PET-OMat-S (machine-learned potential) gives Ag2AlGaCl2Br6 (P1) a volume of the conventional unit cell of 429.8 Å³ and a number of formula units Z of 1.
DFT (PBE) gives Ba2CuS (P-3m1, no. 164) a volume of the unit cell (8 atoms) of 279.4 Å³.